DFT results

r²SCAN run on Co2AlSi2 (space group P-3m1, no. 164) finished: Δa/a (%) per 1% ΔV/V = 0.37, percent change in lattice parameter c per 1% change in volume = 0.25
r²SCAN run on TaAsO4 (space group P-1, no. 2) finished: Ta 5d orbital occupancy per atom = 2.3, centroid of the occupied Ta 5d PDOS (E_VBM = 0) = -4.52 eV, As 4s orbital occupancy per atom = 1.4, centroid of the occupied As 4s PDOS (E_VBM = 0) = -6.80 eV, As 4p orbital occupancy per atom = 1.6, centroid of the occupied As 4p PDOS (E_VBM = 0) = -4.00 eV
r²SCAN+rVV10 run on amorphous Hf88Al12 oxynitride with 41% N (remark: a learned potential made the glass) finished: Cahill-Watson-Pohl minimum thermal conductivity at room temperature = 0.94 W/m-K, high-temperature minimum thermal conductivity (Cahill model) = 1.0 W/m-K, longitudinal sound velocity vl = 4.94 km s⁻¹, transverse elastic wave velocity = 2.59 km s⁻¹
r²SCAN+rVV10 run on ruthenium dioxide (101) [P42/mnm] grown on praseodymium oxyselenide (0001) [P-3m1] finished: shortest distance across the interface = 1.98 angstrom, interface dipole Δ = 1.18 eV
r²SCAN run on Ag3AsSe4 (space group P-43m, no. 215) finished: formation energy from the elements = -0.07 eV per atom
r²SCAN+rVV10 run on TlLaHgTe3 (space group Cmcm) finished: ⟨q_Bader⟩(Tl) = 0.53 e, ⟨q_Bader⟩(La) = 1.73 e, ⟨q_Bader⟩(Hg) = -0.03 e, ⟨q_Bader⟩(Te) = -0.74 e
r²SCAN run on Sr2Pd4AuGa3 (space group P-4m2, no. 115) finished: width of the energy range where the principal components of Re ε differ in sign = 0.00 eV, absorptive part ε2 of the interband dielectric function averaged from 800 to 2500 nm = 37
r²SCAN + SOC run on CuAlGeS4 (space group I-4, no. 82), positive charge carriers (holes) finished: S at carrier concentration 1e+18 cm⁻³ and T = 600 K = 836 μV K⁻¹, S at carrier concentration 1e+19 cm⁻³ and T = 600 K = 638 μV K⁻¹, S at carrier concentration 1e+20 cm⁻³ and T = 600 K = 439 μV K⁻¹, S at carrier concentration 1e+21 cm⁻³ and T = 600 K = 240 μV K⁻¹
r²SCAN run on BaPt2Ga (space group P63/mmc) finished: Ga quadrupolar coupling constant CQ (absolute value) = 41.2 MHz, highest ν_NQR(Ga) = 20.6 MHz
r²SCAN run on M-type LuTaO4 (space group C2/c) finished: formation energy from the elements = -3.52 eV per atom
LDA run on MnNi2 (space group Fd-3m, no. 227) (remark: not the ground state) finished: electronic DOS in a window of about ±0.2 eV centered on the Fermi energy = 1.037 states/eV per atom, spin polarization near the Fermi level = -44.28 %, maximum spin magnetic moment on a single atom = 3.326 μB
r²SCAN run on Cs2KAlAs2 (space group Ibam, no. 72) finished: band gap Eg neglecting spin-orbit coupling (r2SCAN) = 1.33 eV
r²SCAN run on SrAgZnF6 (space group C2/c, no. 15) finished: electron effective mass for density of states calculations = 24 mₑ, conduction band effective density of states Nc at room temperature = 2.9e+21 per cm³, energy distance to the next-lowest conduction band with the same spin orientation = 3.39 eV, effective mass (holes) = 39 mₑ, valence band DOS mass = 17 mₑ, NV (300 K) = 1.7e+21 per cm³
B3PW91 run on C2H2N2O (space group Pnma) finished: calculated band-gap energy = 5.68 eV
B3LYP run on CdSc2O4 (space group P-42m, no. 111) finished: bulk modulus B = 80 GPa
r²SCAN+rVV10 run on In4PS3 (space group I4/mmm, no. 139) finished: D_calc = 5.69 g/cc, signed distance to the hull of all other phases (positive above) = 105 meV per atom, E_coh per atom = 3.43 eV per atom, Fermi-level density of states = 0.34 per eV per atom